{"formula": "MgCdSe2", "sg": "P-4m2", "xc": "PBEsol, with HSE06's band energies", "acoustic-mode share of the resistance to electron transport, to the nearest 5 percent [%]": 0.00, "momentum relaxation time τ_m of electrons [fs]": 38, "electron mobility along the highest-mobility axis (full matrix elements) [cm²/(V s)]": 380, "absolute value of the Seebeck coefficient S at n = 10¹⁸ cm⁻³ (n-type, same model) [uV/K]": 240, "electron density-of-states effective mass (HSE06) [m₀]": 0.17, "μ_n in the basal plane of a hexagonal, trigonal or tetragonal structure [cm²/(V s)]": 380}